Compound; Space group; System; Method; Result
güggenite (Cu2MgO3); -; XPS Cu 2p3/2 signal; HSE06; EB measured from E_VBM 929.19 eV
pseudobrookite-type MgTi2O5; -; XPS Mg 2p3/2 signal; HSE06; EB measured from E_VBM 46.41 eV
Ga4SbAs3; P-43m; Ga 2p3/2 core level; HSE06; EB measured from E_VBM 1113.84 eV
1T-SnSe2; P-3m1; Sn 3d core level, reference: white tin, in space group 141; r2SCAN; "EB measured from E_VBM 485.28 eV; core-level shift (CLS) 0.38 eV; core-level binding energy shift due to initial-state effects -0.35 eV; screening contribution to the core-level shift 0.73 eV"
M'-type GdTaO4; -; XPS O 1s signal, reference: IrO2, in space group 136; r2SCAN; "EB measured from E_VBM 527.83 eV; core-level shift (CLS) -2.17 eV; core-level binding energy shift due to initial-state effects -3.66 eV; screening contribution to the core-level shift 1.49 eV"
La3NbO7; Cmcm; Nb 3d core level, reference: niobium, in space group 229; r2SCAN; "EB measured from E_VBM 204.78 eV; core-level shift (CLS) 2.48 eV; core-level binding energy shift due to initial-state effects 0.75 eV; screening contribution to the core-level shift 1.73 eV"
Ag3AsS4; Pmn21; XPS Ag 3d signal, reference: silver, in space group 225; r2SCAN; "EB measured from E_VBM 367.38 eV; core-level shift (CLS) -0.92 eV; core-level binding energy shift due to initial-state effects -1.72 eV; screening contribution to the core-level shift 0.80 eV"
Ca2CrNbO6; P21/c; XPS Nb 3d signal, reference: niobium, in space group 229; r2SCAN; "EB measured from E_VBM 205.69 eV; core-level shift (CLS) 3.39 eV; core-level binding energy shift due to initial-state effects 1.87 eV; screening contribution to the core-level shift 1.51 eV"
ZrSn(PO4)2; C2/m; XPS Sn 3d signal, reference: white tin, in space group 141; r2SCAN; "EB measured from E_VBM 485.81 eV; core-level shift (CLS) 0.91 eV; core-level binding energy shift due to initial-state effects -1.38 eV; screening contribution to the core-level shift 2.29 eV"
ZnInGaO4; Cmcm; Zn 2p core level, reference: zinc, in space group 194; r2SCAN; "EB measured from E_VBM 1020.01 eV; core-level shift (CLS) -1.79 eV; core-level binding energy shift due to initial-state effects -3.87 eV; screening contribution to the core-level shift 2.07 eV"
Sr7Hf(BO3)6; R-3; O 1s core level, reference: IrO2, in space group 136; r2SCAN; "EB measured from E_VBM 528.83 eV; core-level shift (CLS) -1.17 eV; core-level binding energy shift due to initial-state effects -3.68 eV; screening contribution to the core-level shift 2.51 eV"
monoclinic WO3; P21/c; O 1s core level; HSE06; EB measured from E_VBM 526.76 eV